## Hf2CuNi5 [No. 25]
PET-OMat-S (machine-learned potential) results
unit cell volume (Z = 1): 105.1 Å³
volume per atom: 13.14 Å³

## Au6InSn [P-6m2]
r2SCAN+SOC results
unit cell volume (8 atoms): 152.0 Å³

## CsS2 [I4/mmm]
DFT (r2SCAN) results
unit cell volume: 213.5 Å³
number of formula units Z: 2

## K2HgCl4 [C2/m]
MS1 results
unit cell volume (Z = 2): 429.9 Å³
volume per atom: 30.71 Å³